Calculations on 8H hexagonal perovskite Ba₂CrTaO₆ with r²SCAN+U yield a constant-volume heat capacity at 50 K of 37 J/(mol K), a constant-volume heat capacity at 100 K of 92 J/(mol K), a constant-volume heat capacity at 200 K of 163 J/(mol K), a constant-volume heat capacity at 298 K of 199 J/(mol K), a constant-volume heat capacity at 600 K of 234 J/(mol K) and a constant-volume heat capacity at 1000 K of 244 J/(mol K).
With r²SCAN, we obtain for RbBS₃ (P2₁/c) a constant-volume heat capacity at 50 K of 35.0 J/(mol K), a constant-volume heat capacity at 100 K of 58.0 J/(mol K), a constant-volume heat capacity at 200 K of 86.0 J/(mol K), a constant-volume heat capacity at 298 K of 101.0 J/(mol K), a constant-volume heat capacity at 600 K of 117.0 J/(mol K) and a constant-volume heat capacity at 1000 K of 122.0 J/(mol K).
Calculations on SrIn₂ (P6₃/mmc) with r²SCAN yield a constant-volume heat capacity at 50 K of 39.3 J/(mol K), a constant-volume heat capacity at 100 K of 62.1 J/(mol K), a constant-volume heat capacity at 200 K of 71.4 J/(mol K), a constant-volume heat capacity at 298 K of 73.2 J/(mol K), a constant-volume heat capacity at 600 K of 74.4 J/(mol K) and a constant-volume heat capacity at 1000 K of 74.7 J/(mol K).
Calculations on AlCr₄Se₈ (F-43m) with r²SCAN yield a constant-volume heat capacity at 50 K of 90 J/(mol K), a constant-volume heat capacity at 100 K of 198 J/(mol K), a constant-volume heat capacity at 200 K of 280 J/(mol K), a constant-volume heat capacity at 298 K of 303 J/(mol K), a constant-volume heat capacity at 600 K of 318 J/(mol K) and a constant-volume heat capacity at 1000 K of 322 J/(mol K).